Computed values

r2SCAN+rVV10 gives C2H3K2O5P (P21/c, no. 14) (for T = 300 K) a lattice contribution to the thermal conductivity parallel to a of 1.1 W/m·K and a b-axis lattice thermal conductivity of 0.85 W/m·K.

r2SCAN+rVV10 predicts that ScH2Br (R-3m) has an EFG tensor eigenvalue Vzz for Sc of 1.00 ×10²¹ V/m², a scandium electric field gradient (EFG) asymmetry parameter of 0.00, a Sc quadrupolar coupling constant CQ (absolute value) of 5.31 MHz, a highest nuclear quadrupole resonance frequency of scandium of 1.14 MHz, an EFG tensor eigenvalue Vzz for Br of 7.02 ×10²¹ V/m² and a bromine electric field gradient (EFG) asymmetry parameter of 0.00.

PBEsol+U gives SrCoO6I (P312, no. 149) (in the SrRhO6I lattice) a calculated minimum direct band gap of 2.379 eV.

DFT-HSE06 predicts that the (010) surface plane of Sc2InN3 (Pmmn, no. 59) (9.1 Å thick layer) has a conduction band minimum below the vacuum level of 2.18 eV.

TPSS gives In2Al2AsSb3 (P-4m2) a volume of 30.8 Å^3/atom.

DFT-r2SCAN gives K2PbO3 (P63/mcm, no. 193) (for T = 300 K) a phonon frequency below which 50% of the heat is carried for a grain size of 100 nm of 61 cm⁻¹ and a phonon frequency below which 90% of the heat is carried for a grain size of 100 nm of 161 cm⁻¹.

r2SCAN+rVV10 with HSE06 band edges gives a Pnma NiSi(111) contact on C2/m Ga4GeO8(001) (remark: this method failed a lab check: a barrier's change between two metals on one substrate) a barrier height ΦBn of 0.782 eV and a barrier height ΦBp of 3.47 eV.

PBE0-1/3 predicts that Li2TaNbO4 (P-3m1, no. 164) (2/2 SL) (remark: doubtful: the cell may not be fully relaxed) has a calculated energy gap of 3.42 eV.

band alignment in G0W0 (on r2SCAN's bands) gives the (001) surface plane of beta-Mg2SiO4 (remark: about 0.3 eV less on a face of like energy) a surface G₀W₀ ionization energy (IE) of the lowest-energy facet of 9.41 eV and an EA (G0W0, most stable surface) of 1.01 eV.

DFT-r2SCAN gives CaPtCd2 (Pnma, no. 62) a reflectance at a wavelength of 450 nm of 47 %, a reflectance at a wavelength of 550 nm of 57 %, a reflectance at a wavelength of 633 nm of 64 % and a reflectance at a wavelength of 650 nm of 64 %.

DFT-r2SCAN gives NaAuH2 (R-3m) a mn* parallel to the (001) plane of 0.21 m_e and an electron effective mass along the c axis of 1.0 m_e.

DFT-r2SCAN gives La2Al3Si2 (C2/m, no. 12) an unscreened Drude plasma frequency ħω_p of 3.96 eV, a lowest principal unscreened plasma frequency of 3.39 eV, a lowest plasmon energy of 14.06 eV, a percentage of solar radiation absorbed by an opaque slab of 39 %, a luminous transmittance of a 10 nm thick film of 17 % and a width of the photon-energy range with hyperbolic dispersion of 0.00 eV.

DFT-r2SCAN predicts that YPdAg (I4mm, no. 107) has an EFG tensor eigenvalue Vzz for Ag of -3.28 ×10²¹ V/m² and a silver electric field gradient (EFG) asymmetry parameter of 0.00.

DFT-r2SCAN predicts that the (0001) surface plane of MgIrF6 (R-3, no. 148) (a half-occupied layer of Mg termination above 3 F, from the bulk band edges) has a VBM depth below vacuum of 7.99 eV.

DFT-HSE06 gives CsPbCO3F (P-6m2) (+1.5% biaxial strain in the (0001) plane) a (0001) out-of-plane strain of -1.039 %.

DFT-HSE06 gives N vacancy in ScGa3N4 (Cm) (site 2a at 0.06 0 0.71) (remark: further charges may be stable) a PL FWHM (300 K, electron capture, initial charge +2) of 0.54 eV.

DFT-r2SCAN gives the (10-12) surface of MnCoGe (P3m1) (ending in Co over Ge and 2 Mn) a WF of 4.53 eV.

DFT-HSE06 predicts that Li2SiS3 (Cmc21) has a calculated Eg^dir of 4.36 eV.

DFT-r2SCAN gives the (110) surface plane of RbCuO2 (Cmcm, no. 63) (Rb termination above 2 O, from the bulk band edges) a conduction band minimum below the vacuum level of 2.27 eV.

r2SCAN+rVV10 shifted to the HSE06 gap predicts that Ba2HgO2Br2 (C2/m, no. 12) has a long-wavelength index of refraction of 1.92, a high-frequency relative permittivity of 3.67, a refractive index at 589 nm of 1.96, a long-wavelength Δn of 0.064, a birefringence value (Δn) at λ = 589 nm of 0.069 and a reciprocal dispersive power of 33.

DFT-HSE06 predicts that Ag2ZnGeS4 (P-42m, no. 111) has a calculated energy gap of 1.59 eV. Measurements on Ag2ZnGeS4 (phase not stated) find a band gap of 2.5 eV (powder).

HSE06+BSE predicts that Ag3SO4F (P-43m, no. 215) has a binding energy of the lowest zero-momentum exciton of 0.871 eV and a n_BSE(589 nm) of 1.852.

DFT-HSE06 predicts that the Sn_Bi defect in SrBi6O4(PO4)4 (P-1, no. 2) (on the 2i (0.19, 0.7, 0.67) site) has a (1+/1−) transition level above the valence band of 2.37 eV and a (1+/1−) transition level below the conduction band of 2.56 eV.

DFT-r2SCAN predicts that the (010) surface plane of Ca3TeO6 (P21/c, no. 14) (O termination above O and CaO) has an outward displacement of the outermost O atoms relative to the slab centre of -0.17 angstrom.

r2SCAN+DMFT at 600 K gives Ru2O5 (C2/c, no. 15) (double counting: following, kelvin: 600) a magnetic-ion contribution to the states at the poorer edge of the DMFT gap (0 if there is no gap or a wide band sets it) of 0.00 %.

DFT-r2SCAN predicts that La3Ga4Al4 (Immm, no. 71) has an unscreened Drude plasma frequency ħω_p of 2.90 eV, a lowest principal unscreened plasma frequency of 2.58 eV, a lowest plasmon energy of 13.28 eV, a percentage of solar radiation absorbed by an opaque slab of 43 %, a luminous transmittance of a 10 nm thick film of 19 % and a width of the photon-energy range with hyperbolic dispersion of 0.00 eV.

DFT-r2SCAN predicts that Nb2CoPt5 (Amm2, no. 38) has a ρλ product along the least favorable axis of 40.3 ×10⁻¹⁶ Ω m².

r2SCAN+rVV10 gives P63/mmc Ti(10-10) on P4/nmm PbClF(001) (remark: this method failed a lab check: work of separation) a W_sep of 1.70 J m-2.

DFT-r2SCAN predicts that BaCa2Au3 (Cmmm, no. 65) has an ε2 at 0.5 eV excluding the intraband (Drude) term of 39, an ε2 at 0.75 eV excluding the intraband (Drude) term of 24, an ε2 at 1 eV excluding the intraband (Drude) term of 19, an ε2 at 1.25 eV excluding the intraband (Drude) term of 11, an ε2 at 1.5 eV excluding the intraband (Drude) term of 6.4 and an ε2 at 2 eV excluding the intraband (Drude) term of 4.4.

DFT-r2SCAN gives Sc3Mo2Ge4 (Pnma, no. 62) a 4p-projected electron count per Ge site in the occupied bands of 3.0 and a band center ε_4p − EF of occupied Ge states of -3.25 eV.

DFT-r2SCAN predicts that the (001) surface plane of AgAuF4 (I4/mcm, no. 140) (a half-occupied layer of Ag termination above 2 F, from the bulk band edges) has a VBM depth below vacuum of 5.86 eV.

r2SCAN+rVV10 predicts that I4/mmm WSi2(101) grown on R3m MoS2(0001) has a shortest interfacial contact distance of 2.74 angstrom and an interfacial dipole of 0.00 eV.